{"formula": "SrMn3HfN5", "sg": "P4/nmm", "xc": "PET-OMat, harmonic, on a structure that the potential relaxed and DFT didn't", "MLIP ratio of the top to the bottom of the first phonon gap (1 if gapless)": 1, "zero-point energy from a machine-learned potential [meV/atom]": 59.2, "MLIP vibrational entropy S_vib at 298 K [J/(mol K)]": 209}